| crystal | space group | system | theory | remark | result |
|---|---|---|---|---|---|
| BiSbSTeSe | Cm | +2% biaxial strain in (100), no Poisson relaxation | PET-OMat-S+D3(BJ) (machine-learned potential) | - | ΔE vs. the undeformed cell 6.327 meV per atom; average in-plane stress (tensile positive) 1.720 GPa |
| Zn2SSe | P-4m2 | (001)-plane biaxial strain: +2.4% | PET-OMAD-S (machine-learned potential) | - | ΔE vs. the undeformed cell 5.901 meV per atom; average in-plane stress (tensile positive) 1.865 GPa |
| Sc5Ge3 | P6_3/mcm | +3% biaxial strain in (0001), no Poisson relaxation | HSE06 | - | ΔE vs. the undeformed cell 28.01 meV per atom; average in-plane stress (tensile positive) 6.940 GPa |
| Y2Ni3MnGe4 | P-4m2 | -1.6% biaxial strain in the (001) plane | MACE-MPA-0 (machine-learned potential) | - | ΔE vs. the undeformed cell 3.259 meV per atom; average in-plane stress (tensile positive) -2.003 GPa |
| Li2CaMgBr4Cl2 | P1 | +1% uniaxial strain along [010] | PET-MAD-S 1.6+D3(BJ) (machine-learned potential) | - | ΔE vs. the undeformed cell 0.301 meV per atom; σ_uniaxial (tensile > 0) 0.387 GPa |
| Ti3Se5 | C2/c | +2.4% axial strain in the [010] direction | PET-OMat-S (machine-learned potential) | - | ΔE vs. the undeformed cell 3.556 meV per atom; σ_uniaxial (tensile > 0) 2.305 GPa |
| CuBS2 | I-42d | +4.5% uniaxial strain along [001] | PBEsol | - | ΔE vs. the undeformed cell 10.20 meV per atom; σ_uniaxial (tensile > 0) 5.543 GPa |
| Zn4SeS2Te | Cm | +2.4% axial strain in the [100] direction | r2SCAN | - | ΔE vs. the undeformed cell 3.252 meV per atom; σ_uniaxial (tensile > 0) 1.945 GPa |
| Ag5Cu3 | Amm2 | under uniaxial strain of +1.6% in the [010] direction, other dimensions fixed | r2SCAN | doubtful | ΔE vs. the undeformed cell 1.876 meV per atom |
| Ga2PbBr6 | R3 | -1.5% biaxial strain in the (0001) plane | SevenNet-0+D3(BJ) (machine-learned potential) | - | ΔE vs. the undeformed cell 1.318 meV per atom; average in-plane stress (tensile positive) -0.457 GPa |
| zinc blende gallium arsenide | - | sheared by +6.75% between the [001] and [110] axes | PBEsol | - | ΔE vs. the undeformed cell 17.67 meV per atom; τ 3.687 GPa |
| Ti3GeN2 | P6_3/mmc | (11-20)-plane biaxial strain: -1.5% | MACE-MPA-0 (machine-learned potential) | - | ΔE vs. the undeformed cell 7.202 meV per atom; average in-plane stress (tensile positive) -6.653 GPa |
| RuPt2NiAl4 | Cmmm | (010)-plane biaxial strain: -1% | PET-OMat-S (machine-learned potential) | - | ΔE vs. the undeformed cell 1.300 meV per atom; average in-plane stress (tensile positive) -1.584 GPa |
| BN | F-43m | -1% uniaxial strain along [111] | PBEsol | - | ΔE vs. the undeformed cell 1.928 meV per atom; σ_uniaxial (tensile > 0) -10.12 GPa |
| bcc lithium | - | -1.2% axial strain in the [001] direction | MEAM (force field) | - | ΔE vs. the undeformed cell 0.720 meV per atom; σ_uniaxial (tensile > 0) -0.579 GPa |
| BeZn3Te4 | P-4m2 | +2.4% biaxial strain in the (100) plane, other dimensions held | OFR2 | - | ΔE vs. the undeformed cell 10.99 meV per atom; average in-plane stress (tensile positive) 2.833 GPa |
| LiCN (lithium cyanide) | Pnma | sheared by +1.2% between the [001] and [010] axes | PET-MAD-S 1.6 (machine-learned potential) | - | ΔE vs. the undeformed cell 0.053 meV per atom; τ 0.017 GPa |
| NbW6Al | P4/mmm | (001)-plane biaxial strain: +2.4% | CHGNet 0.3.0 (machine-learned potential) | - | ΔE vs. the undeformed cell 7.625 meV per atom; average in-plane stress (tensile positive) 3.215 GPa |
| Ba3Ga2Ge2 | Immm | +2.4% biaxial strain in (001), no Poisson relaxation | MACE-MPA-0 (machine-learned potential) | - | ΔE vs. the undeformed cell 8.609 meV per atom; average in-plane stress (tensile positive) 1.723 GPa |
| AlSiP | P3m1 | -4.5% axial strain in the [0001] direction | r2SCAN | - | ΔE vs. the undeformed cell 23.19 meV per atom; σ_uniaxial (tensile > 0) -7.978 GPa |
| Sn2GeSi | C2 | under uniaxial strain of +2.4% in the [100] direction, other dimensions fixed | HSE06 | - | ΔE vs. the undeformed cell 5.741 meV per atom; σ_uniaxial (tensile > 0) 2.718 GPa |
| ilmenite-type ZnSnO3 | R-3 | +3.6% uniaxial strain along [0001], other dimensions held | WC | - | ΔE vs. the undeformed cell 9.383 meV per atom; σ_uniaxial (tensile > 0) 7.078 GPa |
| TeO3 | R-3c | -0.8% biaxial strain in the (10-10) plane | LDA | - | ΔE vs. the undeformed cell 1.512 meV per atom; average in-plane stress (tensile positive) -2.285 GPa |
| Ge2BiSbSe5 | Cm | -1% axial strain in the [100] direction | PBEsol | - | ΔE vs. the undeformed cell 0.510 meV per atom; σ_uniaxial (tensile > 0) -0.637 GPa |
| SiO2 | Ia-3d | +0.75% biaxial strain in the (111) plane | BKS (force field) | - | ΔE vs. the undeformed cell 0.803 meV per atom; average in-plane stress (tensile positive) 1.005 GPa |
| MgAg2SiTe4 | I-42m | (100)-plane biaxial strain: -1% | SG4 | - | ΔE vs. the undeformed cell 0.726 meV per atom; average in-plane stress (tensile positive) -0.379 GPa |
| Hg5STe4 | Imm2 | (010)-plane biaxial strain: +3% | PBEsol | - | ΔE vs. the undeformed cell 12.48 meV per atom; average in-plane stress (tensile positive) 2.010 GPa |
| In5P4Sb | I-4m2 | +1.5% uniaxial strain along [001], other dimensions held | GFN1-xTB (tight binding) | - | ΔE vs. the undeformed cell 1.644 meV per atom; σ_uniaxial (tensile > 0) 1.243 GPa |
| RbK2InCl4 | P2/m | +1.5% biaxial strain in (001), no Poisson relaxation | r2SCAN | - | ΔE vs. the undeformed cell 1.835 meV per atom; average in-plane stress (tensile positive) 0.574 GPa |
| ZnHfN2 | P3m1 | +3% axial strain in the [0001] direction | rMS-RPBEl | - | ΔE vs. the undeformed cell 11.14 meV per atom; σ_uniaxial (tensile > 0) 9.553 GPa |
| Pb5SnZnSe7 | R3m | +2% axial strain in the [0001] direction | GFN1-xTB (tight binding) | doubtful: the cells may differ in a second way, such as a distortion that only some of them made, so their differences needn't come from the stated change | ΔE vs. the undeformed cell 9.192 meV per atom; σ_uniaxial (tensile > 0) 1.404 GPa |
| SrBiAsO6 | P312 | (0001)-plane biaxial strain: +2.4% | PBEsol | - | ΔE vs. the undeformed cell 13.26 meV per atom; average in-plane stress (tensile positive) 6.108 GPa |